First-principles data

La2TaRh3Ge4 [P-4m2]
functional: r2SCAN meta-GGA
intensity reflection coefficient at 450 nm: 46 %
intensity reflection coefficient at 550 nm: 48 %
intensity reflection coefficient at 633 nm: 50 %
intensity reflection coefficient at 650 nm: 51 %